{"formula": "Sc4CoRh2Ga", "sg": "R-3m", "xc": "r2SCAN", "V_zz at the Ga nucleus [×10²¹ V/m²]": -0.80, "EFG asymmetry parameter η at the Ga site": 0.00, "Ga NQCC (absolute value) [MHz]": 3.29, "highest pure quadrupole resonance frequency of gallium [MHz]": 1.65}
{"formula": "monoclinic RbK₅O₃", "sg": "C2/m", "xc": "r²SCAN+rVV10", "V_zz at the Rb nucleus [×10²¹ V/m²]": 15.7, "EFG asymmetry parameter η at the Rb site": 0.52, "Rb NQCC (absolute value) [MHz]": 50.8, "highest pure quadrupole resonance frequency of rubidium [MHz]": 26.5}
{"formula": "rhombohedral CoIr₃", "sg": "R3̄m", "xc": "r2SCAN", "V_zz at the Co nucleus [×10²¹ V/m²]": -1.83, "EFG asymmetry parameter η at the Co site": 0.00, "Co NQCC (absolute value) [MHz]": 18.5, "highest pure quadrupole resonance frequency of cobalt [MHz]": 3.97}
{"formula": "Ba8PdAu2", "sg": "C2/m", "xc": "r2SCAN", "V_zz at the Pd nucleus [×10²¹ V/m²]": -3.65, "EFG asymmetry parameter η at the Pd site": 0.92, "Pd NQCC (absolute value) [MHz]": 58.2, "highest pure quadrupole resonance frequency of palladium [MHz]": 15.6}
{"formula": "YRuAl", "sg": "Pnma", "xc": "r2SCAN", "V_zz at the Al nucleus [×10²¹ V/m²]": -1.27, "EFG asymmetry parameter η at the Al site": 0.33, "Al NQCC (absolute value) [MHz]": 4.49, "highest pure quadrupole resonance frequency of aluminum [MHz]": 1.32}
{"formula": "orthorhombic Y₅RuSn₂", "sg": "Pnma", "xc": "r2SCAN", "V_zz at the Ru nucleus [×10²¹ V/m²]": -9.80, "EFG asymmetry parameter η at the Ru site": 0.71, "Ru NQCC (absolute value) [MHz]": 109, "highest pure quadrupole resonance frequency of ruthenium [MHz]": 30.3, "V_zz at the Sn nucleus [×10²¹ V/m²]": 7.44, "EFG asymmetry parameter η at the Sn site": 0.34}
{"formula": "NaAgZnCl4", "sg": "Imma", "xc": "r2SCAN", "V_zz at the Na nucleus [×10²¹ V/m²]": 0.45, "EFG asymmetry parameter η at the Na site": 0.09, "Na NQCC (absolute value) [MHz]": 1.13, "highest pure quadrupole resonance frequency of sodium [MHz]": 0.564, "V_zz at the Ag nucleus [×10²¹ V/m²]": 4.01, "EFG asymmetry parameter η at the Ag site": 0.22}
{"formula": "orthorhombic HoPtGe", "sg": "Pnma", "xc": "r2SCAN", "V_zz at the Ge nucleus [×10²¹ V/m²]": 6.85, "EFG asymmetry parameter η at the Ge site": 0.13, "Ge NQCC (absolute value) [MHz]": 32.5, "highest pure quadrupole resonance frequency of germanium [MHz]": 5.40}
{"formula": "Ca2GaRuO6", "sg": "P21/c", "xc": "r2SCAN", "V_zz at the Ca nucleus [×10²¹ V/m²]": -2.19, "EFG asymmetry parameter η at the Ca site": 0.32, "Ca NQCC (absolute value) [MHz]": 2.16, "highest pure quadrupole resonance frequency of calcium [MHz]": 0.458, "V_zz at the Ga nucleus [×10²¹ V/m²]": -0.90, "EFG asymmetry parameter η at the Ga site": 0.22}
{"formula": "orthorhombic Cu₅ZnGe", "sg": "Cmmm", "xc": "r2SCAN", "V_zz at the Zn nucleus [×10²¹ V/m²]": 7.34, "EFG asymmetry parameter η at the Zn site": 0.55, "Zn NQCC (absolute value) [MHz]": 21.7, "highest pure quadrupole resonance frequency of zinc [MHz]": 6.17, "V_zz at the Ge nucleus [×10²¹ V/m²]": 6.72, "EFG asymmetry parameter η at the Ge site": 0.45}
{"formula": "tetragonal Zr₆RuIr", "sg": "I4/mmm", "xc": "r2SCAN", "V_zz at the Ru nucleus [×10²¹ V/m²]": -2.85, "EFG asymmetry parameter η at the Ru site": 0.00, "Ru NQCC (absolute value) [MHz]": 31.7, "highest pure quadrupole resonance frequency of ruthenium [MHz]": 9.52}
{"formula": "Mn(OH)Br", "sg": "C2/m", "xc": "r²SCAN+U+rVV10", "V_zz at the Br nucleus [×10²¹ V/m²]": -4.40, "EFG asymmetry parameter η at the Br site": 0.44, "Br NQCC (absolute value) [MHz]": 32.8, "highest pure quadrupole resonance frequency of bromine [MHz]": 16.9}
{"formula": "orthorhombic VRhIr₄", "sg": "Cmmm", "xc": "r2SCAN", "V_zz at the V nucleus [×10²¹ V/m²]": 1.42, "EFG asymmetry parameter η at the V site": 0.48, "V NQCC (absolute value) [MHz]": 1.78, "highest pure quadrupole resonance frequency of vanadium [MHz]": 0.372, "V_zz at the Rh nucleus [×10²¹ V/m²]": -2.49, "EFG asymmetry parameter η at the Rh site": 0.39}
{"formula": "cubic Cs₂MnF₆", "sg": "Fm3̄m", "xc": "r²SCAN+U", "V_zz at the Cs nucleus [×10²¹ V/m²]": 0.00, "V_zz at the Mn nucleus [×10²¹ V/m²]": 0.00, "V_zz at the F nucleus [×10²¹ V/m²]": 12.9, "EFG asymmetry parameter η at the F site": 0.00}
{"formula": "alpha-ThSi2-type YbSi₂", "xc": "r2SCAN", "V_zz at the Si nucleus [×10²¹ V/m²]": -2.23, "EFG asymmetry parameter η at the Si site": 0.90}
{"formula": "orthorhombic Zr₃Ti₄As₄", "sg": "Immm", "xc": "r2SCAN", "V_zz at the Ti nucleus [×10²¹ V/m²]": -2.02, "EFG asymmetry parameter η at the Ti site": 0.81, "Ti NQCC (absolute value) [MHz]": 12.1, "highest pure quadrupole resonance frequency of titanium [MHz]": 2.40}
{"formula": "LaNi2P2", "sg": "I4/mmm", "xc": "r2SCAN", "V_zz at the La nucleus [×10²¹ V/m²]": 0.35, "EFG asymmetry parameter η at the La site": 0.00, "La NQCC (absolute value) [MHz]": 1.75, "highest pure quadrupole resonance frequency of lanthanum [MHz]": 0.374, "V_zz at the Ni nucleus [×10²¹ V/m²]": 1.70, "EFG asymmetry parameter η at the Ni site": 0.00}
{"formula": "tetragonal CuAg₂Au", "sg": "P4mm", "xc": "r2SCAN", "V_zz at the Cu nucleus [×10²¹ V/m²]": -0.40, "EFG asymmetry parameter η at the Cu site": 0.00, "Cu NQCC (absolute value) [MHz]": 2.15, "highest pure quadrupole resonance frequency of copper [MHz]": 1.08}
{"formula": "monoclinic NaAuSe₂", "sg": "P2₁/c", "xc": "r2SCAN", "V_zz at the Na nucleus [×10²¹ V/m²]": 0.80, "EFG asymmetry parameter η at the Na site": 0.97, "Na NQCC (absolute value) [MHz]": 2.00, "highest pure quadrupole resonance frequency of sodium [MHz]": 1.15}
{"formula": "orthorhombic BaCa₂Rh", "sg": "Cmcm", "xc": "r2SCAN", "V_zz at the Ba nucleus [×10²¹ V/m²]": -2.92, "EFG asymmetry parameter η at the Ba site": 0.80, "Ba NQCC (absolute value) [MHz]": 16.6, "highest pure quadrupole resonance frequency of barium [MHz]": 9.17, "V_zz at the Ca nucleus [×10²¹ V/m²]": 1.61, "EFG asymmetry parameter η at the Ca site": 0.04}
{"formula": "CaLa5In3", "sg": "P-62m", "xc": "r2SCAN", "V_zz at the Ca nucleus [×10²¹ V/m²]": 0.01}
{"formula": "Er-124 (Ba₂ErCu₄O₈)", "xc": "r2SCAN", "V_zz at the Ba nucleus [×10²¹ V/m²]": 10.8, "EFG asymmetry parameter η at the Ba site": 0.59, "Ba NQCC (absolute value) [MHz]": 61.6, "highest pure quadrupole resonance frequency of barium [MHz]": 32.5}
{"formula": "orthorhombic BaPd₂Zn₃", "sg": "Cmcm", "xc": "r2SCAN", "V_zz at the Ba nucleus [×10²¹ V/m²]": -9.73, "EFG asymmetry parameter η at the Ba site": 0.36, "Ba NQCC (absolute value) [MHz]": 55.5, "highest pure quadrupole resonance frequency of barium [MHz]": 28.4, "V_zz at the Pd nucleus [×10²¹ V/m²]": -8.64, "EFG asymmetry parameter η at the Pd site": 0.21}
{"formula": "monoclinic KCeGeS₄", "sg": "P2₁", "xc": "r²SCAN+rVV10", "V_zz at the K nucleus [×10²¹ V/m²]": 0.83, "EFG asymmetry parameter η at the K site": 0.23, "K NQCC (absolute value) [MHz]": 1.21, "highest pure quadrupole resonance frequency of potassium [MHz]": 0.611, "V_zz at the Ge nucleus [×10²¹ V/m²]": -2.81, "EFG asymmetry parameter η at the Ge site": 0.56}
{"formula": "Mg2Ag5Zn5", "sg": "C2/m", "xc": "r2SCAN", "V_zz at the Mg nucleus [×10²¹ V/m²]": 0.25, "EFG asymmetry parameter η at the Mg site": 0.23, "Mg NQCC (absolute value) [MHz]": 1.18, "highest pure quadrupole resonance frequency of magnesium [MHz]": 0.350}
{"formula": "tetragonal YPd₂Ga₂", "sg": "I4/mmm", "xc": "r2SCAN", "V_zz at the Ga nucleus [×10²¹ V/m²]": 0.41, "EFG asymmetry parameter η at the Ga site": 0.00, "Ga NQCC (absolute value) [MHz]": 1.68, "highest pure quadrupole resonance frequency of gallium [MHz]": 0.841}
{"formula": "rhombohedral V₂RhC", "sg": "R3m", "xc": "r2SCAN", "V_zz at the Rh nucleus [×10²¹ V/m²]": -0.48, "EFG asymmetry parameter η at the Rh site": 0.00, "V_zz at the C nucleus [×10²¹ V/m²]": 0.26, "EFG asymmetry parameter η at the C site": 0.00}
{"formula": "rhombohedral La₈P₃Se₅", "sg": "R3̄m", "xc": "r²SCAN+rVV10", "V_zz at the P nucleus [×10²¹ V/m²]": -0.39, "EFG asymmetry parameter η at the P site": 0.73}
{"formula": "tetragonal Y₂Cu₂In", "sg": "P4/mbm", "xc": "r2SCAN", "V_zz at the Y nucleus [×10²¹ V/m²]": 3.29, "EFG asymmetry parameter η at the Y site": 0.84, "V_zz at the Cu nucleus [×10²¹ V/m²]": 4.29, "EFG asymmetry parameter η at the Cu site": 0.71, "Cu NQCC (absolute value) [MHz]": 22.8, "highest pure quadrupole resonance frequency of copper [MHz]": 12.3}
{"formula": "monoclinic Ag₂AlCl₆", "sg": "C2/c", "xc": "r²SCAN+rVV10", "V_zz at the Ag nucleus [×10²¹ V/m²]": 7.47, "EFG asymmetry parameter η at the Ag site": 0.34, "V_zz at the Al nucleus [×10²¹ V/m²]": -0.70, "EFG asymmetry parameter η at the Al site": 0.69, "Al NQCC (absolute value) [MHz]": 2.49, "highest pure quadrupole resonance frequency of aluminum [MHz]": 0.694}
{"formula": "monoclinic Cu₂AgZn₂", "sg": "C2/m", "xc": "r2SCAN", "V_zz at the Cu nucleus [×10²¹ V/m²]": -0.92, "EFG asymmetry parameter η at the Cu site": 0.35, "Cu NQCC (absolute value) [MHz]": 4.90, "highest pure quadrupole resonance frequency of copper [MHz]": 2.50, "V_zz at the Ag nucleus [×10²¹ V/m²]": -4.13, "EFG asymmetry parameter η at the Ag site": 0.76}
{"formula": "Sr2SiSe2S2", "sg": "P21/m", "xc": "r²SCAN+rVV10", "V_zz at the Si nucleus [×10²¹ V/m²]": 0.94, "EFG asymmetry parameter η at the Si site": 0.48, "V_zz at the S nucleus [×10²¹ V/m²]": 9.14, "EFG asymmetry parameter η at the S site": 0.07, "S NQCC (absolute value) [MHz]": 15.3, "highest pure quadrupole resonance frequency of sulfur [MHz]": 7.68}